{"formula": "AlFeO₅P", "sg": "P2₁/c", "xc": "r²SCAN+U shifted to the HSE06 gap", "refractive index at long wavelengths": 1.61, "electronic permittivity": 2.60, "refractive index at 589 nm": 1.63, "birefringence at long wavelengths": 0.024, "birefringence at 589 nm": 0.026, "Abbe number": 59}
{"formula": "C₅H₅O₃N", "sg": "P1̄", "xc": "r²SCAN+rVV10 shifted to the HSE06 gap", "refractive index at long wavelengths": 1.71, "electronic permittivity": 2.91, "refractive index at 589 nm": 1.74, "birefringence at long wavelengths": 0.384, "birefringence at 589 nm": 0.418, "Abbe number": 31}
{"formula": "Ba₄ClFN₂", "sg": "R3̄m", "xc": "r²SCAN+rVV10 shifted to the HSE06 gap", "refractive index at long wavelengths": 2.18, "electronic permittivity": 4.77, "refractive index at 589 nm": 2.40, "birefringence at long wavelengths": 0.005, "birefringence at 589 nm": 0.034, "onset of direct absorption at 1 per μm [eV]": 2.14}
{"formula": "K2Na2NpS4", "sg": "C2/m", "xc": "r²SCAN+rVV10 shifted to the HSE06 gap", "refractive index at long wavelengths": 1.95, "electronic permittivity": 3.82, "refractive index at 589 nm": 2.04, "birefringence at long wavelengths": 0.133, "birefringence at 589 nm": 0.170, "Abbe number": 13}
{"formula": "AgCa₂S₄Y", "sg": "P2/m", "xc": "r²SCAN shifted to the HSE06 gap", "refractive index at long wavelengths": 2.32, "electronic permittivity": 5.39, "refractive index at 589 nm": 2.44, "birefringence at long wavelengths": 0.046, "birefringence at 589 nm": 0.059, "onset of direct absorption at 1 per μm [eV]": 3.21}
{"formula": "Li8CoO6", "sg": "P63cm", "xc": "r²SCAN+U shifted to the HSE06 gap", "refractive index at long wavelengths": 1.85, "electronic permittivity": 3.42, "refractive index at 589 nm": 1.97, "birefringence at long wavelengths": 0.003, "birefringence at 589 nm": 0.026, "onset of direct absorption at 1 per μm [eV]": 2.68}
{"formula": "FrMoO₈S₂", "sg": "P3̄", "xc": "r²SCAN+U shifted to the HSE06 gap", "refractive index at long wavelengths": 1.68, "electronic permittivity": 2.83, "refractive index at 589 nm": 1.70, "birefringence at long wavelengths": 0.005, "birefringence at 589 nm": 0.005, "Abbe number": 48}
{"formula": "BCs₃S₃", "sg": "P2₁/c", "xc": "r²SCAN+rVV10 shifted to the HSE06 gap", "refractive index at long wavelengths": 1.91, "electronic permittivity": 3.65, "refractive index at 589 nm": 1.97, "birefringence at long wavelengths": 0.070, "birefringence at 589 nm": 0.084, "Abbe number": 20}
{"formula": "Ni2V4O9", "sg": "Cc", "xc": "r²SCAN+U shifted to the HSE06 gap", "refractive index at long wavelengths": 2.81, "electronic permittivity": 7.89, "refractive index at 589 nm": 2.87, "birefringence at long wavelengths": 0.054, "birefringence at 589 nm": 0.322, "onset of direct absorption at 1 per μm [eV]": 1.63}
{"formula": "Sr3TeO6", "sg": "P21/c", "xc": "r²SCAN shifted to the HSE06 gap", "refractive index at long wavelengths": 1.81, "electronic permittivity": 3.27, "refractive index at 589 nm": 1.83, "birefringence at long wavelengths": 0.014, "birefringence at 589 nm": 0.015, "Abbe number": 50}
{"formula": "Li₂S₂Zn", "sg": "P3m1", "xc": "r²SCAN shifted to the HSE06 gap", "refractive index at long wavelengths": 2.17, "electronic permittivity": 4.71, "refractive index at 589 nm": 2.25, "birefringence at long wavelengths": 0.012, "birefringence at 589 nm": 0.012, "Abbe number": 20}
{"formula": "K3SnIrCl8", "sg": "Pmn21", "xc": "r²SCAN+rVV10 shifted to the HSE06 gap", "refractive index at long wavelengths": 1.84, "electronic permittivity": 3.38, "refractive index at 589 nm": 1.89, "birefringence at long wavelengths": 0.067, "birefringence at 589 nm": 0.093, "Abbe number": 23}
{"formula": "Sb₂ScSr₂", "sg": "Ibam", "xc": "r²SCAN+rVV10 shifted to the HSE06 gap", "refractive index at long wavelengths": 3.19, "electronic permittivity": 10.2, "refractive index at 589 nm": 3.14, "birefringence at long wavelengths": 0.347, "birefringence at 589 nm": 0.250, "onset of direct absorption at 1 per μm [eV]": 0.76}
{"formula": "Cs₂O₁₉Si₈Zn₂", "sg": "C2", "xc": "r²SCAN shifted to the HSE06 gap", "refractive index at long wavelengths": 1.58, "electronic permittivity": 2.51, "refractive index at 589 nm": 1.59, "birefringence at long wavelengths": 0.011, "birefringence at 589 nm": 0.011, "Abbe number": 75}
{"formula": "Li₆O₆U", "sg": "R3̄m", "xc": "r²SCAN shifted to the HSE06 gap", "refractive index at long wavelengths": 1.77, "electronic permittivity": 3.12, "refractive index at 589 nm": 1.80, "birefringence at long wavelengths": 0.071, "birefringence at 589 nm": 0.076, "Abbe number": 32}
{"formula": "KVCl3", "sg": "P63/mmc", "xc": "r²SCAN+U+rVV10 shifted to the HSE06 gap", "refractive index at long wavelengths": 1.75, "electronic permittivity": 3.05, "refractive index at 589 nm": 1.77, "birefringence at long wavelengths": 0.063, "birefringence at 589 nm": 0.073, "Abbe number": 39}